Simulation summary

Task: estimate the MACE-MPA-0 (machine-learned potential) result for Ti₃MgSr₄O₁₀ [Cm].
Answer: unit-cell volume (36 atoms) 517.6 Å³

Task: estimate the DFT-r2SCAN result for PtLaSi [P6̄m2].
Answer: volume of the conventional unit cell 67.35 Å³ and number of atoms in the cell 3

Q: What does r2SCAN+rVV10 give for Cu₄CoNb [F4̄3m]?
A: The unit cell volume is 291.4 Å³ and the number of formula units Z is 4.

Task: estimate the PBE+D3(BJ) result for WSSe [Imm2].
Answer: unit cell volume 449.9 Å³ and number of formula units Z 8

Task: estimate the r2SCAN+rVV10 result for AuLa₅Te₄ [I4/m].
Answer: unit cell volume (20 atoms) 661.0 Å³

Q: What does r2SCAN+rVV10 give for MoCu₂Te₄ [I4̄2m]?
A: The conventional cell volume (Z = 2) is 385.8 Å³.

Task: estimate the r2SCAN+rVV10 result for chalcopyrite-ordered In₀.₅Ga₀.₅As.
Answer: unit-cell volume (16 atoms) 402.4 Å³

Q: What does DFT-r2SCAN give for orthorhombic Bi₂S₃?
A: The unit-cell volume is 520.8 Å³ and the number of formula units Z is 4.

Task: estimate the DFT-r2SCAN result for Pt₂O₃F₂ [P1̄].
Answer: unit cell volume 158.1 Å³ and number of formula units Z 2

Q: What does optB88-vdW give for TiInBr6 [R-3]?
A: The unit cell volume (hexagonal axes) is 689.8 Å³, the number of atoms in the cell is 24 and the volume per atom is 28.74 Å³.

Task: estimate the DFT-r2SCAN result for ordered Zr₀.₅Ti₀.₅O₂ [Pmma].
Answer: unit cell volume 154.4 Å³ and number of atoms in the cell 12

Q: What does DFT-PBEsol give for CoMnF₄ [Cmmm]?
A: The cell volume V (Z = 2) is 144.5 Å³ and the volume per atom is 12.04 Å³.

Q: What does DFT-r2SCAN give for AlZn₂Au₈ [C2/m]?
A: The unit cell volume is 369.4 Å³ and the number of atoms in the cell is 22.

Q: What does PET-MAD-S 1.6 (machine-learned potential) give for YPo [Fm3̄m]?
A: The unit-cell volume is 253.4 Å³ and the number of atoms in the cell is 8.

Q: What does PET-MAD-S 1.6 (machine-learned potential) give for Re₂Ca₃O₇ [I4/mmm]?
A: The conventional cell volume (24 atoms) is 299.3 Å³.

Task: estimate the DFT-PBEsol result for Ag₃Co₃W₂ [Amm2].
Answer: unit cell volume (16 atoms) 224.8 Å³

Q: What does DFT-PBEsol give for YAu8Al2 [C2/m]?
A: The cell volume V is 389.2 Å³ and the number of formula units Z is 2.

Task: estimate the PBE0 result for SrMg2(PO4)2 [P-3].
Answer: unit cell volume (Z = 1) 186.9 Å³

Task: estimate the DFT-PBE result for NaKSb₂O₆ [R3].
Answer: cell volume (hexagonal axes) 457.0 Å³ and number of formula units Z 3

Q: What does PBE+D3(BJ) give for ZnCuS₂ [P4̄m2]?
A: The cell volume (Z = 1) is 73.15 Å³ and the volume per atom is 18.29 Å³.

Task: estimate the SCAN+rVV10 result for SnGe₂SeTe₂ [P3m1].
Answer: cell volume V 161.1 Å³ and number of atoms in the cell 6

Q: What does DFT-r2SCAN give for LiNaO [C2/m]?
A: The unit-cell volume (Z = 12) is 404.3 Å³.

Q: What does DFT-r2SCAN give for Pd₁₁Ni₂Sr₅ [R3̄m]?
A: The unit-cell volume (hexagonal axes) is 1035 Å³ and the number of formula units Z is 3.

Task: estimate the DFT-r2SCAN result for Mg2SnGeO6 [R3].
Answer: unit-cell volume (hexagonal axes) 313.8 Å³ and number of formula units Z 3